r2SCAN+D3(BJ) predicts that BaSe₃ in C2/m, monoclinic has a unit cell volume of 232.0 Å³, a number of atoms in the cell of 8 and a volume per atom of 29.00 Å³.
DFT (r2SCAN) predicts that rhombohedral perovskite LaAlO₃ has a unit cell volume (hexagonal axes) of 326.3 Å³, a number of formula units Z of 6 and a volume per atom of 10.88 Å³.
DFT (r2SCAN) predicts that Dy2LuPbB in P4/mmm has a unit cell volume (Z = 1) of 123.4 Å³ and a volume per atom of 24.67 Å³.
r2SCAN+rVV10 gives BiInO₄ in Cmmm, orthorhombic a unit cell volume (12 atoms) of 159.1 Å³.
DFT-PBEsol gives GaScInN3 in Cc (remark: doubtful: it relaxed to a cell whose proportions differ from the given one's by over 8%) a unit cell volume (24 atoms) of 326.8 Å³.
DFT (r2SCAN) gives Cs3KRe2O8 in C2/m a unit cell volume (28 atoms) of 611.5 Å³.
SCAN gives SiSn in I-4m2 a unit cell volume of 85.83 Å³ and a number of formula units Z of 2.
DFT-PBE gives rock-salt SnSb in Fm-3m a unit cell volume of 237.0 Å³ and a number of formula units Z of 4.